crystal & space group & case & theory & result \\
\hline
tetragonal HfZrPd$_{2}$Cu$_{2}$In$_{2}$ & P$\bar{4}$m2, No. 115 & - & DFT-r2SCAN & energy above the convex hull 3 meV/atom; cohesive energy 4.61 eV/atom; density of states at the Fermi level 0.36 per eV per atom; bare linear specific-heat coefficient γ$_{b}$ 6.80 mJ/(mol K²); density 10.27 g/cm^3; spin-orbit-corrected formation energy per atom -0.508 eV/atom \\
cubic Fe$_{15}$Si & Pm$\bar{3}$m, No. 221 & - & DFT-r2SCAN & energy above the convex hull 0.0 meV/atom; cohesive energy 4.73 eV/atom; density of states at the Fermi level 0.51 per eV per atom; bare linear specific-heat coefficient γ$_{b}$ 19.2 mJ/(mol K²); density 7.72 g/cm^3 \\
tetragonal Sc$_{5}$ZrCo$_{4}$ & P4/mmm, No. 123 & - & r2SCAN+DMFT at 600 K with a fixed double counting & proportion of states on the magnetic ions at the poorer edge of the DMFT band gap, defined as 0 if the gap is absent or set by a broad band 0.00 %; electronic heat capacity coefficient by DMFT 27.3 mJ/(mol K²) \\
orthorhombic MnWFeB$_{2}$ & Cmmm, No. 65 & - & PBEsol+DMFT & Sommerfeld coefficient 28.535 mJ/(mol K²) \\
CaNbO3 & Pnma & (100) surface, 5.6 Å film & PBEsol+DMFT & Sommerfeld coefficient 8.175 mJ/(mol K²) \\
tetragonal Au$_{2}$Be & I4/mmm, No. 139 & - & DFT-r2SCAN & energy above the convex hull 0.0 meV/atom; cohesive energy 3.67 eV/atom; density of states at the Fermi level 0.23 per eV per atom; bare linear specific-heat coefficient γ$_{b}$ 1.65 mJ/(mol K²); density 15.55 g/cm^3; spin-orbit-corrected formation energy per atom -0.136 eV/atom \\
hexagonal Ba$_{3}$Mn$_{2}$ScO$_{9}$ & P6$_{3}$/mmc, No. 194 & - & r2SCAN+U & energy above the convex hull 4 meV/atom; density of states at the Fermi level 0.38 per eV per atom; bare linear specific-heat coefficient γ$_{b}$ 13.3 mJ/(mol K²); density 5.92 g/cm^3 \\
Rh3IrAl4 & Pmmm & - & DFT-r2SCAN & energy above the convex hull 1 meV/atom; cohesive energy 5.86 eV/atom; density of states at the Fermi level 0.24 per eV per atom; bare linear specific-heat coefficient γ$_{b}$ 4.56 mJ/(mol K²); density 9.53 g/cm^3; spin-orbit-corrected formation energy per atom -1.126 eV/atom \\